| Formula | Symmetry | System | Method | Result |
|---|---|---|---|---|
| Ca2LaBiO6 | P21/c | - | r²SCAN | absolute value of the nuclear quadrupole coupling constant of lanthanum 77.0 MHz; highest zero-field quadrupole resonance frequency of the La nuclei 15.2 MHz; principal component of the electric field gradient at the bismuth site -7.01 ×10²¹ V/m²; quadrupole asymmetry parameter for bismuth 0.99; absolute value of the nuclear quadrupole coupling constant of bismuth 71.5 MHz; highest zero-field quadrupole resonance frequency of the Bi nuclei 10.9 MHz |
| nine-layer rhombohedral BaRuO3(10-14) surface | - | outermost layer a half-occupied layer of O, subsurface Ru | r²SCAN | perpendicular relaxation of the outermost oxygen atoms away from the slab's central plane 0.52 Å |
| Ba4OBr6 | P63mc | Y substituting for Ba (10-fold site), 1 in 16 | GGA-PBEsol | substitution energy 2.53 eV |
| YZnPb | P63/mmc | - | r2SCAN+rVV10+SOC | volume 23.6 Å³/atom |